CuCl2·2H2O (space group Pmna) by r2SCAN+rVV10 → magnetic moment 0.00 Bohr magnetons per atom
Li3Ni2N2 (space group Pmm2) by DFT-r2SCAN → mass per unit volume 3.28 g/cc, cohesive energy 3.70 eV atom⁻¹, Fermi-level density of states 0.298 per eV per atom
Mn2Co4BeSi (space group P4/mmm) by DFT-r2SCAN → magnetic moment 1.03 Bohr magnetons per atom
Ca4Ag4Cd (space group I4/mmm) by DFT-r2SCAN → mean atomic volume 27.2 A^3/atom
Rb2LiBiBr6 (space group C2/m) by DFT-HSE06 → calculated VBM–CBM gap 2.02 eV
Al2PAs (space group P3m1), +3.6% biaxial strain in the (0001) plane by GW (G0W0 from PBE) → calculated VBM–CBM gap 2.04 eV
LiCaSb (space group P4/nmm) by DFT-PBE → ΔE_f -0.94 eV atom⁻¹
NdMn2SiC (space group Cmcm) by DFT-PBE (remark: 4f moments left out) → largest site-resolved magnetic moment 1.29 μB, J_s 0.45 T, modulus of the electron spin polarization P(E_F) 3 %, lowest energy among non-FM spin configurations, referenced to FM 14 meV per magnetic atom
WTa2Pt (space group P4/mmm) by DFT-r2SCAN → lowest optical-branch frequency at the BZ center (negative for an imaginary mode) 42.81 cm^-1
SnNb3S6 (space group P6322) by DFT-PBE → mean atomic volume 21.6 A^3/atom
Be2AlRh3 (space group P-3m1) by LAK (remark: doubtful: it includes the strain energy of another functional's geometry) → ΔH_mix relative to BeRh (Pm-3m) and AlRh (Pm-3m) -14.43 meV per atom
Sc2Zr2OsPt3 (space group Pn-3m) by r2SCAN, from the optical spectrum → Drude plasma energy ħω_p 5.18 eV